Computed values

Q: What does DFT-r2SCAN give for Ca2Rh5AlSi2 in P4/mbm, #127 (remark: metallic, and in good metals electrons carry most of the heat)?
A: The bulk/shear modulus ratio is 2.29, the longitudinal sound velocity is 5.70 km s⁻¹, the vt is 2.99 km s⁻¹, the mean sound velocity vm is 3.35 km s⁻¹, the Debye temperature is 398 K and the minimum lattice thermal conductivity κ_min is 1.0 W/m-K.

Task: estimate the DFT-r2SCAN result for YInSi in Cmcm, #63 (remark: metallic, and in good metals electrons carry most of the heat).
Answer: bulk/shear modulus ratio 3.10, longitudinal sound velocity 4.24 km s⁻¹, vt 2.01 km s⁻¹, mean sound velocity vm 2.26 km s⁻¹, Debye temperature 238 K and minimum lattice thermal conductivity κ_min 0.57 W/m-K

Q: What does DFT-r2SCAN give for Y3Cu4Ge2Si2 in Immm, #71 (remark: metallic, and in good metals electrons carry most of the heat)?
A: The bulk/shear modulus ratio is 1.42, the longitudinal sound velocity is 5.77 km s⁻¹, the vt is 3.48 km s⁻¹, the mean sound velocity vm is 3.84 km s⁻¹, the Debye temperature is 444 K and the minimum lattice thermal conductivity κ_min is 1.1 W/m-K.

Q: What does DFT-r2SCAN give for MgMnZn6 in Pmm2, #25 (remark: metallic, and in good metals electrons carry most of the heat)?
A: The bulk/shear modulus ratio is 2.16, the longitudinal sound velocity is 4.43 km s⁻¹, the vt is 2.37 km s⁻¹, the mean sound velocity vm is 2.65 km s⁻¹, the Debye temperature is 321 K and the minimum lattice thermal conductivity κ_min is 0.85 W/m-K.

Q: What does DFT-r2SCAN give for ordered NbGa1.5Al1.5 in P-4m2, #115 (remark: metallic, and in good metals electrons carry most of the heat)?
A: The bulk/shear modulus ratio is 1.27, the longitudinal sound velocity is 6.64 km s⁻¹, the vt is 4.12 km s⁻¹, the mean sound velocity vm is 4.54 km s⁻¹, the Debye temperature is 541 K and the minimum lattice thermal conductivity κ_min is 1.3 W/m-K.

Q: What does DFT-r2SCAN give for Fe5Pt6Ge in Immm, #71 (remark: metallic, and in good metals electrons carry most of the heat)?
A: The bulk/shear modulus ratio is 2.61, the longitudinal sound velocity is 4.61 km s⁻¹, the vt is 2.32 km s⁻¹, the mean sound velocity vm is 2.61 km s⁻¹, the Debye temperature is 321 K and the minimum lattice thermal conductivity κ_min is 0.88 W/m-K.

Task: estimate the DFT-r2SCAN result for La2ScMg5 in I4/mmm (remark: metallic, and in good metals electrons carry most of the heat).
Answer: bulk/shear modulus ratio 2.02, longitudinal sound velocity 4.28 km s⁻¹, vt 2.34 km s⁻¹, mean sound velocity vm 2.61 km s⁻¹, Debye temperature 260 K and minimum lattice thermal conductivity κ_min 0.56 W/m-K

Q: What does DFT-r2SCAN give for HoPt4In in F-43m, #216 (remark: metallic, and in good metals electrons carry most of the heat)?
A: The bulk/shear modulus ratio is 3.02, the longitudinal sound velocity is 4.02 km s⁻¹, the vt is 1.93 km s⁻¹, the mean sound velocity vm is 2.17 km s⁻¹, the Debye temperature is 246 K and the minimum lattice thermal conductivity κ_min is 0.64 W/m-K.

Task: estimate the DFT-r2SCAN result for BiMgMnO6 in P-1.
Answer: bulk/shear modulus ratio 1.97, longitudinal sound velocity 5.86 km s⁻¹, vt 3.22 km s⁻¹, mean sound velocity vm 3.59 km s⁻¹, Debye temperature 477 K and minimum lattice thermal conductivity κ_min 1.4 W/m-K

Q: What does DFT-r2SCAN give for LaBO3 in Cmcm, #63?
A: The bulk/shear modulus ratio is 1.97, the longitudinal sound velocity is 6.91 km s⁻¹, the vt is 3.80 km s⁻¹, the mean sound velocity vm is 4.23 km s⁻¹, the Debye temperature is 541 K and the minimum lattice thermal conductivity κ_min is 1.5 W/m-K.

Q: What does DFT-r2SCAN give for CuMg2IrO6 in P2_1/c, #14?
A: The bulk/shear modulus ratio is 2.13, the longitudinal sound velocity is 5.77 km s⁻¹, the vt is 3.10 km s⁻¹, the mean sound velocity vm is 3.46 km s⁻¹, the Debye temperature is 473 K and the minimum lattice thermal conductivity κ_min is 1.4 W/m-K.

Task: estimate the DFT-r2SCAN result for YbPdCu4 in F-43m (remark: metallic, and in good metals electrons carry most of the heat).
Answer: bulk/shear modulus ratio 2.38, longitudinal sound velocity 4.34 km s⁻¹, vt 2.25 km s⁻¹, mean sound velocity vm 2.52 km s⁻¹, Debye temperature 310 K and minimum lattice thermal conductivity κ_min 0.84 W/m-K

Task: estimate the DFT-r2SCAN result for CaHf3Zr2N6 in C2/m (remark: metallic, and in good metals electrons carry most of the heat).
Answer: bulk/shear modulus ratio 1.39, longitudinal sound velocity 6.90 km s⁻¹, vt 4.18 km s⁻¹, mean sound velocity vm 4.62 km s⁻¹, Debye temperature 599 K and minimum lattice thermal conductivity κ_min 1.6 W/m-K

Task: estimate the r²SCAN+U result for gillespite II (BaFeSi4O10).
Answer: bulk/shear modulus ratio 1.73, longitudinal sound velocity 5.44 km s⁻¹, vt 3.10 km s⁻¹, mean sound velocity vm 3.45 km s⁻¹, Debye temperature 424 K and minimum lattice thermal conductivity κ_min 1.1 W/m-K

Task: estimate the DFT-r2SCAN result for Ba2CaCrO6 in Fm-3m, #225.
Answer: bulk/shear modulus ratio 1.95, longitudinal sound velocity 6.17 km s⁻¹, vt 3.41 km s⁻¹, mean sound velocity vm 3.80 km s⁻¹, Debye temperature 471 K and minimum lattice thermal conductivity κ_min 1.3 W/m-K

Task: estimate the DFT-r2SCAN result for Cr3Ni12Ga in P4/mmm, #123 (remark: metallic, and in good metals electrons carry most of the heat).
Answer: bulk/shear modulus ratio 2.07, longitudinal sound velocity 6.05 km s⁻¹, vt 3.28 km s⁻¹, mean sound velocity vm 3.66 km s⁻¹, Debye temperature 490 K and minimum lattice thermal conductivity κ_min 1.4 W/m-K